La2O2Te (lanthanum oxytelluride) [I4/mmm] by AM05 -> unit cell volume 217.3 Å³, number of formula units Z 2, volume per atom 21.73 Å³
NaO3 [P21] by PBEsol -> unit cell volume 107.4 Å³, number of formula units Z 2
Cd5Se2Te3 [Cm] by Stillinger-Weber (force field) -> unit cell volume 626.9 Å³, number of formula units Z 2, volume per atom 31.35 Å³
SrNiAuZn2 [Cmcm] by BEEF-vdW -> unit cell volume (20 atoms) 414.1 Å³
PdTi3Se6 [R-3] by r2SCAN -> unit cell volume (hexagonal axes) 621.6 Å³, number of formula units Z 3
Rh4Ni3Sn [I4/mmm] by PBEsol -> unit cell volume 209.6 Å³, number of atoms in the cell 16
GaPaI6 [C2/m] by r2SCAN+rVV10 -> unit cell volume 684.5 Å³, number of formula units Z 2
CaAc2S4 [Pbam] by r2SCAN -> unit cell volume 389.9 Å³, number of atoms in the cell 14, volume per atom 27.85 Å³
Ag3Cu [P4/nmm] by r2SCAN+D3(BJ)-ATM -> unit cell volume (8 atoms) 125.0 Å³, volume per atom 15.63 Å³
K2MgCoH6 [P-3m1] by PBEsol -> unit cell volume (10 atoms) 137.2 Å³
BaMoF6 [P-1] by r2SCAN+U -> unit cell volume (8 atoms) 116.2 Å³
LaSi2 (lanthanum disilicide) [P6/mmm] by PBE -> unit cell volume (3 atoms) 65.10 Å³
PbSnMgSe3 [I4mm] by HSE06 -> unit cell volume (12 atoms) 317.0 Å³, volume per atom 26.42 Å³
ε-dititanium nitride [P42/mnm] by optB88-vdW -> unit cell volume 74.17 Å³, number of atoms in the cell 6
Y2VMnC3 [Cm] by r2SCAN -> unit cell volume 196.1 Å³, number of atoms in the cell 14, volume per atom 14.01 Å³
Sr3Be3SbAs2H3 [R3] by PET-OMAD-S (machine-learned potential) -> unit cell volume (hexagonal axes, Z = 3) 599.9 Å³
LaRhGa3 [I4mm] by r2SCAN -> unit cell volume (10 atoms) 197.5 Å³
K2BaO2 [P-3m1] by r2SCAN+rVV10 -> unit cell volume (5 atoms) 103.8 Å³
YTaO4 [I-4m2] by PBE -> unit cell volume (12 atoms) 179.9 Å³
SrRhGa6 [P4/mmm] by MS-PBEl -> unit cell volume 156.4 Å³, number of formula units Z 1, volume per atom 19.54 Å³
CoMnF6 [P-1] by r2SCAN+U -> unit cell volume (Z = 1) 94.16 Å³, volume per atom 11.77 Å³
CsLuMnTe3 [Cmcm] by r2SCAN -> unit cell volume 875.5 Å³, number of formula units Z 4
TaV3Mo4 [Pmmm] by r2SCAN+SOC -> unit cell volume (Z = 1) 119.4 Å³
Al3Ni2 [Immm] by r2SCAN -> unit cell volume (10 atoms) 130.1 Å³
HgZnTe2 [P-4m2] by Stillinger-Weber (force field) -> unit cell volume 123.7 Å³, number of atoms in the cell 4, volume per atom 30.92 Å³
CaGa4 [Fmmm] by PET-MAD-S 1.6 (machine-learned potential) -> unit cell volume (20 atoms) 398.5 Å³
In2GeSiO7 [Cm] by MACE-MPA-0 (machine-learned potential) -> unit cell volume 284.9 Å³, number of formula units Z 2
Heusler MnNi2Sb [Fm-3m] by SevenNet-0 (machine-learned potential) -> unit cell volume (Z = 4) 221.2 Å³
Zn7NiO8 [R3m] by r2SCAN+U -> unit cell volume (hexagonal axes) 565.9 Å³, number of atoms in the cell 48
TiSe (titanium monoselenide) [Pnma] by PBEsol -> unit cell volume 134.8 Å³, number of formula units Z 4
CePdZnIn [F-43m] by PBE -> unit cell volume (Z = 4) 332.0 Å³
Li2RuH6 [Immm] by r2SCAN -> unit cell volume 126.2 Å³, number of atoms in the cell 18, volume per atom 7.010 Å³